DFT results

DFT (LDA) gives zinc-blende magnesium sulfide a unit cell volume of 179.9 Å³ and a number of formula units Z of 4.
mBEEF gives TiRhSi in Pnma a unit cell volume of 169.4 Å³, a number of formula units Z of 4 and a volume per atom of 14.12 Å³.
PET-OMat-S (machine-learned potential) predicts that LaCoAl2 in Cmmm has a volume of the unit cell of 325.3 Å³ and a number of formula units Z of 4.
DFT (r2SCAN) predicts that Mn2(BO3)(CO3) in P-1, No. 2 has a volume of the conventional unit cell (Z = 2) of 193.6 Å³.
BEEF-vdW gives Sr4PdCuZn2 in P-6m2, No. 187 a cell volume of 275.4 Å³, a number of atoms in the cell of 8 and a volume per atom of 34.43 Å³.
DFT (LDA) predicts that MgMnO2 in P3m1, No. 156 has a unit cell volume of 147.0 Å³ and a number of atoms in the cell of 12.
r²SCAN+rVV10 gives Sr3SnSe4 in R-3m, No. 166 a volume of the conventional unit cell (hexagonal axes) of 713.5 Å³ and a number of formula units Z of 3.
Hartree-Fock gives MgAl2Se4 in I-4, No. 82 a unit cell volume of 383.3 Å³ and a number of formula units Z of 2.
DFT (r2SCAN) predicts that SrGeO2 in P4/n, No. 85 has a conventional cell volume (32 atoms) of 747.8 Å³.
MS2 predicts that calcium carbide in I4/mmm, No. 139 has a volume of the unit cell (6 atoms) of 95.28 Å³.
DFT (PBE) gives CoCuAl3 in P3m1 a volume of the unit cell of 71.26 Å³, a number of atoms in the cell of 5 and a volume per atom of 14.25 Å³.
DFT (PBE) gives Al3GaP3As in Amm2, No. 38 a volume of the unit cell of 346.4 Å³ and a number of formula units Z of 2.
SevenNet-l3i5 (machine-learned potential) gives Sn9C in R3m a cell volume (hexagonal axes, 30 atoms) of 949.9 Å³.
DFT (LDA) gives Na2HgSnSe4 in I-42m, No. 121 a volume of the conventional unit cell of 378.3 Å³ and a number of atoms in the cell of 16.
DFT (r2SCAN) gives NiAuCuIn in P4222, No. 93 a unit-cell volume (16 atoms) of 236.4 Å³.
PET-OMat-S (machine-learned potential) predicts that SrBiFeMnO6 in R3, No. 146 has a volume of the unit cell (hexagonal axes, Z = 3) of 363.2 Å³.
PET-OMAD-S (machine-learned potential) gives Hf5N4 in R-3m a unit-cell volume (hexagonal axes, 27 atoms) of 340.5 Å³.
DFT (LDA) gives CsCl-type RuGa a volume of the conventional unit cell (2 atoms) of 26.29 Å³.
mBEEF predicts that Zr3IrCoNiAl3 in P-62m, No. 189 has a unit-cell volume (Z = 2) of 287.9 Å³ and a volume per atom of 16.00 Å³.
r²SCAN+rVV10 predicts that Sb2SiTe4 in R-3m, No. 166 has a conventional cell volume (hexagonal axes) of 636.5 Å³ and a number of formula units Z of 3.
DFT (r2SCAN) gives WAlO4 in P21/c a unit cell volume (12 atoms) of 121.7 Å³ and a volume per atom of 10.14 Å³.
DFT (r2SCAN) gives Ca19CrS20 in P21, No. 4 a cell volume V of 1822 Å³ and a number of formula units Z of 2.
DFT (r2SCAN) gives YbHgI2 in P-3m1, No. 164 a volume of the unit cell of 327.5 Å³ and a number of formula units Z of 2.
DFT (r2SCAN) predicts that Mg4AgGa5 in P4/mmm has a unit cell volume of 180.5 Å³, a number of atoms in the cell of 10 and a volume per atom of 18.05 Å³.
DFT (r2SCAN) gives cubic zirconia in Fm-3m, No. 225 a unit cell volume of 132.0 Å³ and a number of atoms in the cell of 12.
r²SCAN+rVV10 gives Mg3Bi2S2Cl8 in C2/m, No. 12 a cell volume V of 727.2 Å³ and a number of atoms in the cell of 30.
DFT (r2SCAN) predicts that LiAlTiO4 in Imma has a unit cell volume (Z = 4) of 273.0 Å³.
MACE-MPA-0 (machine-learned potential) predicts that Rb2ScRuO6 in Fm-3m, No. 225 has a cell volume V (Z = 4) of 543.8 Å³ and a volume per atom of 13.59 Å³.
PET-OMat-S+D3(BJ) (machine-learned potential) predicts that Sn2GeSi2CN8 in Pm, No. 6 has a cell volume (14 atoms) of 165.7 Å³ and a volume per atom of 11.84 Å³.
PET-MAD-S 1.6 (machine-learned potential) predicts that Rb2AgBiF6 in Fm-3m, No. 225 has a conventional cell volume of 791.9 Å³, a number of formula units Z of 4 and a volume per atom of 19.80 Å³.
DFT (PBEsol) gives AgCu5P in P4/mmm, No. 123 a cell volume of 91.55 Å³ and a number of atoms in the cell of 7.
r²SCAN+D3(BJ) predicts that LiAsBr4 in C2/m, No. 12 has a cell volume (12 atoms) of 317.0 Å³.